DFT results

[MS1] STe4Zn5 (R3m) (remark: doubtful: it includes the strain energy of another functional's geometry): E_form = -0.47 eV atom⁻¹
[r2SCAN+U] Ir2NiO6 (P321): worst-axis ρ_0λ = 46.3 ×10⁻¹⁶ Ω m², spin polarisation of the current = -61 %
[DFT (r2SCAN)] CuPd6Sn2 (P4_2/mnm): CIE L* = 80, CIELAB red-green coordinate a* = 2, CIELAB b* (+ yellow, − blue) = 8, colour coordinate C* (CIELAB) = 8
[r2SCAN + spin-orbit coupling] AsSr (P-62m), electrons (remark: The undoped crystal's own electrons and holes change the coefficient by 10 μV/K or more up to 10¹⁹ per cm³ at 600 K and up to 10¹⁹ at 900 K, and the second set's often at heavier doping and lower temperature too. Those values hang on the gap, and on giving electrons and holes the same relaxation time. r2SCAN usually makes a gap too narrow. HSE06 gives these bands a gap of 0.55 eV): (PF/τ)_max (300 K) = 11 ×10¹⁰ W/(m K² s), (PF/τ)_max (600 K) = 37 ×10¹⁰ W/(m K² s), (PF/τ)_max (900 K) = 70 ×10¹⁰ W/(m K² s)
[DFT (r2SCAN)] DyAl3 (Pm-3m): CIE L* = 82, CIELAB red-green coordinate a* = -1, CIELAB b* (+ yellow, − blue) = -3, colour coordinate C* (CIELAB) = 3
[r2SCAN, of the electrons alone, at long wavelengths] AsIn3S4Zn (P1): linear birefringence = 0.029, real part of the refractive index = 2.532
[r2SCAN+rVV10] Ga2IrNi (P2_1): V/N = 13.3 Å³ per atom
[r2SCAN+rVV10] Br2ClTl (Pnna): Cl-site V_zz = 15.5 ×10²¹ V/m², EFG asymmetry (Cl) = 0.69, Cl NQCC (absolute value) = 30.6 MHz, highest NQR transition frequency for Cl = 16.5 MHz
[DFT (LDA)] Ir2MnNi6 (P-1), (010) facet, 8.5 Å film (remark: not the ground state; doubtful): vacuum work function = 4.97 eV
[DFT (r2SCAN)] scheelite-type BaWO4 (I41/a): calculated direct band gap = 5.289 eV
[DFT (r2SCAN)] B2GeMgO6 (R-3): K_0 = 172 GPa
[r2SCAN+rVV10] Ge2Te3 (P-31m): relative change in cell parameter a (%) for a relative volume change of 1% = 0.16, Δc/c (%) per 1% ΔV/V = 0.68